Formula, Space group, Functional, Energy distance from the lowest conduction band to the next [eV], Hole effective mass mh* [m0], Density-of-states mass md* for holes [m0], Effective DOS Nv (T = 300 K) [cm⁻³], Energy separation between the two highest valence bands [eV]
Sr2LaF7, No. 156, r2SCAN, 0.00, 6.8, 23, 2.7e+21, 0.18
Ce(SeO3)2, No. 14, r2SCAN, 0.00, 3.7, 4.4, 2.3e+20, 0.00